Computed values

## Zr$_{3}$TaNi$_{2}$ [Fmm2]
r2SCAN+rVV10 results
ΔH$_{f}$: -0.26 eV atom⁻¹

## Sr$_{9}$Cu$_{2}$Zn$_{4}$O$_{14}$ [C2/m], F$_{O}$ defect, Wyckoff position 4i (0.08, 0, 0.59), at the chemical potential limit that most favours the defect
r2SCAN with HSE06 band edges results
E$_{form}$ at the VBM (q = +1): -0.82 eV
E$_{form}$ at the VBM (q = -1): 5.48 eV

## BaLaCuSe$_{3}$ [Cmcm]
r2SCAN+rVV10 shifted to the HSE06 gap results
static refractive index n(0): 2.54
electronic part of the relative permittivity (ε$_{el}$): 6.43
n at 589 nm: 2.75
optical anisotropy Δn in the long-wavelength limit: 0.087
birefringence Δn at 589 nm: 0.091
direct-transition absorption onset at α = 1 × 10⁴ cm⁻¹: 2.47 eV

## BaLaInO4 [Pca21]
r2SCAN with the gap of HSE06, with independent particles results
n$_{max}$ at 450 nm: 2.08

## film of Ti$_{5}$Te$_{4}$ (100) (I4/m) on MgWO$_{4}$ (110) (P2/c)
r2SCAN+rVV10 results
d$_{min}$ (film–substrate): 1.97 angstrom
dipole-induced potential shift at the interface: -0.212 eV

## Pb$_{2}$PdCl$_{6}$(001) surface [P2$_{1}$/c], film 16.1 angstroms in thickness
r²SCAN results
surface EA: 4.80 eV

## SbTe2 [P3m1]
r2SCAN+D4 results
incompressibility: 28 GPa

## BiSbTe3 [P2/m], N on Te's site, site 2n at 0.28 0.5 0.36
r2SCAN+rVV10 with HSE06 band edges results
transition level ε(0/−1) measured from the VBM: 0.00 eV
transition level ε(0/−1) measured down from the CBM: 0.63 eV

## Y$_{2}$Sn$_{3}$Sb [I4$_{1}$/amd]
r²SCAN results
electronic density of states N(E$_{F}$) with SO coupling: 0.34 per eV per atom

## AgCuSn$_{2}$S$_{4}$ [Fmm2]
r²SCAN results
unscreened intraband plasma energy: 2.88 eV
minimum unscreened ħω_p over polarizations: 0.94 eV
lowest bulk plasmon energy: 16.37 eV
α$_{s}$ (opaque sample): 64 %
spectral extent of optical hyperbolicity: 0.89 eV

## KRbTl$_{2}$O$_{2}$ [Cm], biaxial ε$_{∥}$ = -1.6%, (010) plane
r²SCAN results
lowest optical phonon frequency at Γ (imaginary shown as negative): 52.83 1/cm
average ε$_{∞}$: 4.601
directionally averaged long-wavelength refractive index: 2.145

## tetragonal ErPO$_{4}$, Hf$_{Er}$ defect, in the growth environment that most promotes this defect
r2SCAN with HSE06 band edges results
E$_{form}$ at the VBM (q = +1): -3.81 eV
E$_{form}$ at the VBM (q = 0): 2.22 eV
E$_{form}$ at the VBM (q = -2): 16.18 eV
E$_{form}$ at the VBM (q = -3): 23.27 eV

## film of ScRh$_{3}$ (100) (Pm$\bar{3}$m) on YCuS$_{2}$ (100) (Pnma)
r2SCAN+rVV10 results
d$_{min}$ (film–substrate): 2.20 angstrom
dipole-induced potential shift at the interface: 0.40 eV

## epitaxial SrZr0.75Ti0.25O3 on Ge(001), with 4 added O atoms
r2SCAN+rVV10 results
remark: it rests on a soft mode; an idealized interface; not checked against measurements
inverse interfacial capacitance density in the static limit: 8.7 m²/F
added EOT (electronic + ionic response): 3.0 angstrom

## Au2ZnSb [R3m]
HISS+SOC results
mean density of states in a window of roughly ±0.2 eV centred on E$_{F}$: 0.287 states/eV per atom
mean magnitude of the group velocity on the Fermi surface: 10.54 10⁵ m/s

## CaAl$_{2}$C$_{2}$ [P$\bar{3}$m1], negative charge carriers (e⁻)
r2SCAN + spin-orbit coupling results
remark: The undoped crystal's own electrons and holes change the coefficient by 10 μV/K or more up to 10¹⁸ per cm³ at 900 K, and the second set's often at heavier doping and lower temperature too. Those values hang on the gap, and on giving electrons and holes the same relaxation time. r2SCAN usually makes a gap too narrow. HSE06 gives these bands a gap of 1.59 eV
thermopower at 600 K for a doping level of 1e+18 cm⁻³: -614 μV K⁻¹
thermopower at 600 K for a doping level of 1e+19 cm⁻³: -416 μV K⁻¹
thermopower at 600 K for a doping level of 1e+20 cm⁻³: -224 μV K⁻¹
thermopower at 600 K for a doping level of 1e+21 cm⁻³: -71 μV K⁻¹

## Sr₂TlN [Cmcm]
r2SCAN+rVV10 results
ε$_{2}$^inter(0.5 eV): 21
ε$_{2}$^inter(0.75 eV): 13
ε$_{2}$^inter(1 eV): 7.3
ε$_{2}$^inter(1.25 eV): 8.1
ε$_{2}$^inter(1.5 eV): 12
ε$_{2}$^inter(2 eV): 6.4

## Zr(C$_{2}$O$_{4}$)(OH)$_{2}$ [C2/c]
r²SCAN results
elastic tensor component C$_{11}$: 160 GPa
elastic tensor component C$_{12}$: 42.9 GPa
elastic tensor component C$_{13}$: 99.0 GPa
elastic tensor component C$_{22}$: 59.6 GPa
elastic tensor component C$_{23}$: 26.1 GPa
elastic tensor component C$_{33}$: 141 GPa

## Be$_{2}$H$_{2}$Se [I$\bar{4}$2d]
r²SCAN results
magnetization M: 0.00 μ_B/atom

## Cd$_{2}$Sn$_{2}$Se$_{3}$Te [Amm2], in the unit cell of Pb$_{2}$Sn$_{2}$Se$_{3}$Te
rVV10 results
calculated bandgap: 0.00 eV

## Ca$_{5}$(BO$_{3}$)$_{3}$F [Cm], Li$_{Ca}$ defect, Wyckoff 4b, (x, y, z) = (0.23, 0.18, 0.64)
r2SCAN with HSE06 band edges results
remark: further charges may be stable
number of unpaired electrons (q = 0): 1
number of unpaired electrons (q = -1): 0.00

## Cu$_{2}$SnS$_{3}$ [Cmc2$_{1}$], negative charge carriers (e⁻)
HSE06 + spin-orbit coupling results
thermopower at 900 K for a doping level of 1e+18 cm⁻³: -353 μV K⁻¹
thermopower at 900 K for a doping level of 1e+19 cm⁻³: -223 μV K⁻¹
thermopower at 900 K for a doping level of 1e+20 cm⁻³: -110 μV K⁻¹

## Cu$_{2}$HgGeSeS$_{3}$ [Cm], La$_{Hg}$ defect
HSE results
transition level ε(+1/0) measured from the VBM: 0.94 eV
transition level ε(+1/0) measured down from the CBM: 0.00 eV

## Sr2MgRh3Zn4 [P-4m2]
r²SCAN results
rigidity modulus: 25.9 GPa
Young's modulus E: 70.0 GPa
Poisson ratio (ν): 0.35
mass density: 6.55 g cm⁻³
bulk modulus under hydrostatic loading: 77.3 GPa
universal anisotropy index (5G_V/G$_{R}$ + K$_{V}$/K$_{R}$ − 6): 0.51

## YNiSi [Pnma], at 300 K
r²SCAN results
upper cut-off frequency enclosing 50% of the integrated spectral thermal conductivity κ(ω): 66 1/cm
upper cut-off frequency enclosing 90% of the integrated spectral thermal conductivity κ(ω): 125 1/cm

## Bi$_{17}$W$_{3}$O$_{34}$ [P1]
r2SCAN+U results
elastic tensor component C$_{24}$: 3.0 GPa
elastic tensor component C$_{25}$: 1.2 GPa
elastic tensor component C$_{26}$: -2.8 GPa
elastic tensor component C$_{34}$: 0.1 GPa
elastic tensor component C$_{35}$: 16.2 GPa
elastic tensor component C$_{36}$: 5.3 GPa

## Ba(PF$_{6}$)F [P$\bar{1}$], Na$_{Ba}$ defect
r2SCAN with HSE06 band edges results
remark: further charges may be stable
zero-phonon energy for electron capture at a centre of charge 0: 5.78 eV
Franck–Condon relaxation energy on electron trapping by the 0 charge state: 2.93 eV
mean phonon energy ħω for electron capture at q = 0: 45 meV
lower limit of the Huang-Rhys parameter for electron capture at q = 0: 64.5
classical nonradiative multiphonon (NMP) barrier for electron capture in charge state 0: 0.69 eV
peak photon energy emitted if electron capture by the 0 charge state is radiative: 2.85 eV

## Mg$_{2}$GeO$_{4}$ [Pnma], O$_{i}$ defect, in the growth environment that most promotes this defect
r2SCAN with HSE06 band edges results
E$_{form}$ at the VBM (q = +2): 1.51 eV
E$_{form}$ at the VBM (q = +1): 1.64 eV
E$_{form}$ at the VBM (q = 0): 2.87 eV
E$_{form}$ at the VBM (q = -1): 6.80 eV
E$_{form}$ at the VBM (q = -2): 10.46 eV

## amorphous Si68P15Li9Zr8 oxide
r²SCAN results
remark: a learned potential made the glass
static relative permittivity: 4.844

## Ta$_{8}$AlGaGe$_{2}$ [P422], biaxial ε$_{∥}$ = +1.2%, (001) plane
PET-OMAD-S (machine-learned potential) results
lowest optical phonon frequency at Γ (imaginary shown as negative): 87.54 1/cm

## Ba$_{2}$Sr$_{3}$Al$_{9}$ [R$\bar{3}$m]
r²SCAN results
average imaginary part of the interband relative permittivity (800–2500 nm): 32

## AgSnBr$_{3}$ [P2$_{1}$/m]
r2SCAN+rVV10 results
centre of gravity of the occupied Br 4p states with respect to the top of the valence band: -2.51 eV